| Formula | Space group | Case | Method | Result |
|---|---|---|---|---|
| Dy1 O1 Si1 | R3̄m | - | a photodiode's simulation (drift-diffusion, with HSE06's gap and AMSET on r²SCAN's bands) | bandwidth (BW) as a photodiode 2.56 GHz; bandwidth × quantum efficiency 2.56 GHz; J_sat 201.2 A/cm²; QE at 193 nm 100 % |
| Cd4TeS3 | P-43m | wavelength: 670, thickness: 2500, diameter: 30, bias: 5, gap: HSE06, bands: semilocal | a photodiode's simulation (drift-diffusion, with HSE06's gap and AMSET on r²SCAN's bands) | bandwidth (BW) as a photodiode 10.31 GHz; QE at 670 nm 100 %; bandwidth × quantum efficiency 10.31 GHz; J_sat 746.3 A/cm² |
| Ca2 Ga1 In2 O8 Sc1 | C2/m | - | a photodiode's simulation (drift-diffusion, with HSE06's gap and AMSET on r²SCAN's bands) | bandwidth (BW) as a photodiode 7.67 GHz; bandwidth × quantum efficiency 7.67 GHz; J_sat 659.7 A/cm²; QE at 193 nm 100 % |